DFT results

Task: estimate the r2SCAN meta-GGA result for Hf4As3P (P-3m1).
Answer: energy above hull 1 meV/atom, cohesive energy 5.93 eV/atom, states at Fermi level 0.26 per eV per atom, unenhanced Sommerfeld coefficient 4.88 mJ/(mol K²), density 10.47 g/cm³ and formation energy with spin-orbit coupling -1.251 eV/atom